DFT results

Cs2Cu3TiF12 in P21/c by r²SCAN => single-crystal elastic constant C11 55.7 GPa, single-crystal elastic constant C12 20.5 GPa, single-crystal elastic constant C13 20.1 GPa, single-crystal elastic constant C22 68.7 GPa, single-crystal elastic constant C23 17.5 GPa, single-crystal elastic constant C33 61.9 GPa
BaCaO2 in Pnma by r²SCAN => high-frequency dielectric constant ε∞ 3.79, ionic dielectric constant 13.4, refraction index 1.95, birefringence magnitude 0.037, below-bandgap Fresnel reflectance 0.103, optical polarizability 8.10 Å³ per formula unit
Ir4CuB3 in Pmmm by r²SCAN => product of resistivity and electron mean free path along the least favourable axis 47.8 ×10⁻¹⁶ Ω m²
La2P3N7 in C2/c, T = 600 K by r²SCAN => upper cut-off frequency enclosing 50% of the integrated spectral thermal conductivity κ(ω) for 100 nm grains 98 1/cm, upper cut-off frequency enclosing 90% of the integrated spectral thermal conductivity κ(ω) for 100 nm grains 528 1/cm